{"formula": "La2RhAu", "sg": "Amm2, no. 38", "xc": "DFT-r2SCAN", "nearest-neighbour bond length d(La–Rh) [Å]": 2.62, "nearest-neighbour bond length d(Rh–Au) [Å]": 3.06, "nearest-neighbour bond length d(La–Au) [Å]": 3.10}
{"formula": "Rb3InNp3S8", "sg": "R-3m, no. 166", "xc": "r2SCAN+rVV10", "nearest-neighbour bond length d(In–S) [Å]": 2.70, "nearest-neighbour bond length d(Np–S) [Å]": 2.78, "nearest-neighbour bond length d(Rb–S) [Å]": 3.32}
{"formula": "Sr3PtAu", "sg": "P21/c", "xc": "DFT-r2SCAN", "dNN(Pt–Pt) [Å]": 2.82, "dNN(Au–Au) [Å]": 3.04, "nearest-neighbour bond length d(Sr–Pt) [Å]": 3.04}
{"formula": "SrLaZn2", "sg": "P4/mmm, no. 123", "xc": "DFT-r2SCAN", "nearest-neighbour bond length d(La–Zn) [Å]": 3.21, "nearest-neighbour bond length d(Sr–Zn) [Å]": 3.42}
{"formula": "Zr2Zn2Sn", "sg": "Cmmm, no. 65", "xc": "DFT-r2SCAN", "dNN(Zn–Zn) [Å]": 2.48, "nearest-neighbour bond length d(Zn–Sn) [Å]": 2.73, "nearest-neighbour bond length d(Zr–Zn) [Å]": 2.85}
{"formula": "Sc2CoZn3", "sg": "R-3m, no. 166", "xc": "DFT-r2SCAN", "dNN(Zn–Zn) [Å]": 2.53, "nearest-neighbour bond length d(Co–Zn) [Å]": 2.58, "nearest-neighbour bond length d(Sc–Co) [Å]": 2.97}
{"formula": "RbTl2PaSe4", "sg": "P2/m", "xc": "r2SCAN+rVV10", "nearest-neighbour bond length d(Pa–Se) [Å]": 2.68, "nearest-neighbour bond length d(Tl–Se) [Å]": 3.15, "nearest-neighbour bond length d(Rb–Se) [Å]": 3.27}
{"formula": "La2Ni15Al2", "sg": "R-3m, no. 166", "xc": "DFT-r2SCAN", "dNN(Ni–Ni) [Å]": 2.39, "dNN(Al–Al) [Å]": 2.52, "nearest-neighbour bond length d(La–Ni) [Å]": 3.00}